[r2SCAN meta-GGA] Co2Pr2SiC [Immm]: occupation n_5d per Pr atom = 2.1, Pr 5d-band center vs. EF (occupied states) = -2.41 eV, occupation n_3d per Co atom = 7.9, Co 3d-band center vs. EF (occupied states) = -2.15 eV, occupation n_3p per Si atom = 3.1, Si 3p-band center vs. EF (occupied states) = -3.07 eV
[DFT-LDA] Zn2BeTe3 [P3m1]: computed lowest direct band-gap energy E_dir = 1.513 eV
[G0W0 from r2SCAN] Au3PtH [R3m]: hot-electron lifetime at 2 eV (G0W0) = 14.7 fs, G₀W₀ IMFP for 2 eV electrons = 17.3 nm, G₀W₀ IMFP for 5 eV electrons = 3.5 nm, hot-hole lifetime at 2 eV (G0W0) = 12.5 fs, hole λ_inel (2 eV, G₀W₀) = 3.5 nm
[r2SCAN meta-GGA] IrAgAsO6 [P-31c] (remark: may be too low, without LO-TO splitting): largest phonon frequency in the Brillouin zone = 695 cm^-1
[r2SCAN meta-GGA] AmSbO4 [P21/c]: ΔEf = -2.4 eV per atom
[r2SCAN+rVV10 with HSE06 band edges] I4/m Ga2Te5(100) on a F-43m GaAs(111)B substrate: valence band discontinuity ΔEv (positive if higher in the film) = 0.103 eV, conduction band discontinuity ΔEc (positive if higher in the film) = 0.292 eV
[r2SCAN+rVV10] Na2Sn3I8 [C2/m], 119Sn Mössbauer spectrum: average isomer shift relative to CaSnO3 or SnO2 = 4.05 mm/s
[r2SCAN+rVV10] PdY2BaO5 [P4/mbm]: magnetic moment = 0.0 μB/atom
[HSE06 hybrid DFT] Ga4TeSeS2, two-dimensional crystal (remark: doubtful): ionization potential (IP) = 5.8 eV
[r2SCAN+rVV10] CeLaI5 [P21/m]: magnetic moment = 0.3 μB/atom
[r2SCAN meta-GGA] Mo2VO6 [P42/mnm]: shear modulus = 126 GPa, Young's modulus = 325 GPa
[r2SCAN meta-GGA] HgBaKSb (001) surface [P4/nmm]: surface energy per unit area = 0.4 J m⁻²
[r2SCAN meta-GGA] Fe4Pt5Ag [P4/mmm]: absolute value of the spin moment μS at the Fe site (SOC included) = 3.30 μB, net spin moment μS from a spin-orbit calculation = 14.48 μB per formula unit
[r2SCAN+U+rVV10] Pb5Cu2(CO3)(SO4)3(OH)6 [Pmn21]: closest H–O contact distance = 0.97 Å, closest C–O contact distance = 1.28 Å, closest S–O contact distance = 1.48 Å, closest Cu–O contact distance = 1.96 Å, closest Pb–O contact distance = 2.36 Å
[r2SCAN+U] MoO2Te [P-1], at 300 K: frequency at 50% cumulative lattice thermal conductivity for 100 nm grains = 97 cm^-1, frequency at 90% cumulative lattice thermal conductivity for 100 nm grains = 231 cm^-1
[r2SCAN+rVV10] PuYBa2S6 [P21/c]: occupation n_5p per Ba atom = 6.0, occupied Ba 5p band centre relative to the VBM = -11.67 eV, occupation n_4d per Y atom = 1.9, occupation n_6d per Pu atom = 2.7, occupation n_5f per Pu atom = 5.0, occupied Pu 5f band centre relative to the VBM = -1.28 eV
[r2SCAN+U] Mn6BaO12 [C2/m]: stiffness coefficient c44 = 58.0 GPa, stiffness coefficient c55 = 24.2 GPa, stiffness coefficient c66 = 55.0 GPa, stiffness coefficient c15 = 36.5 GPa, stiffness coefficient c25 = 10.6 GPa, stiffness coefficient c35 = -6.9 GPa
[r2SCAN meta-GGA] Ta2ScC3 (001) surface [Immm]: electron work function = 3.5 eV
[r2SCAN meta-GGA] SrMgB2O5 [P21/c], (100) surface, ending in O over O and SrB, from the bulk band edges: surface electron affinity χ = 0.8 eV
[r2SCAN meta-GGA] AlBiCa2O6 [P21/c] (remark: without LO-TO splitting): highest Γ-point phonon frequency = 704 cm^-1
[r2SCAN+rVV10] Zn2HgMgSe4 [I-42m], at 300 kelvin: a-axis lattice thermal conductivity = 2.6 W/m-K, κL along b = 2.6 W/m-K, c-axis phonon thermal conductivity kph = 2.0 W/m-K
[r2SCAN+rVV10] Pu2LiCl8 [C2/m]: computed Eg = 0.0 eV
[r2SCAN meta-GGA] MgZnAl6 [Amm2]: stiffness coefficient c44 = 39.5 GPa, stiffness coefficient c55 = 43.9 GPa, stiffness coefficient c66 = 41.9 GPa
[r2SCAN+rVV10] HfSrLi2Cl8 [P-1]: conduction-band effective mass = 2.40 m0
[optB88-vdW] HfMg6O8 [Fm-3m]: mean atomic volume = 11 Å^3/atom
[r2SCAN+U+rVV10] ZnMo2F12 [R-3]: ΔEf = -2.6 eV per atom
[r2SCAN meta-GGA] dimolybdenum carbide [P-31m], isolated Ru solute atom (remark: it replaces Mo): solution energy at the solubility limit = 0.78 eV, change in volume on solute incorporation = -1.1 Å³ per solute atom
[r2SCAN meta-GGA] MnFePd6 [P4/mmm], (113) surface: surface energy per unit area = 1.7 J m⁻²
[r2SCAN meta-GGA] CuAg8 [I4/mmm]: density of states at the Fermi level = 0.25 per eV per atom
[r2SCAN meta-GGA] Bi3Zr5P [P63/mcm]: N(EF) including spin-orbit coupling = 0.72 per eV per atom
[DFT (PBEsol)] In4AuPdLa12 [P-62m], -1.5% biaxial strain parallel to (0001): near-Fermi-level density of states (DOS, window half-width ≈ 0.4 eV) = 1.201 states/eV per atom, mean in-plane stress (negative in compression) = -0.821 GPa
[DFT (PBEsol)] Co2CaB2N [I4/mmm]: a-axis length = 3.432 Å, cell parameter along the c axis = 10.32 Å, crystal density = 5.288 g/cm3, mean nearest-neighbour distance = 1.810 Å, mean interatomic distance between nitrogen and its 2 nearest neighbouring atoms = 1.436 Å